With PET-MAD-S 1.6 (machine-learned potential), we obtain for rock-salt NaBr in Fm-3m, no. 225 a unit cell volume of 210.7 Å³ and a number of formula units Z of 4. Calculations on Eu4CoSn12 in Im-3m, no. 229 with PBE+U yield a unit cell volume (Z = 2) of 917.3 Å³ and a volume per atom of 26.98 Å³. With GGA-PBEsol, we obtain for Mg6S5Se in R3m a unit cell volume (hexagonal axes) of 831.3 Å³, a number of atoms in the cell of 36 and a volume per atom of 23.09 Å³. With EAM (force field), we obtain for Co2Pd3Ni in P3m1, no. 156 a conventional cell volume (Z = 1) of 78.94 Å³.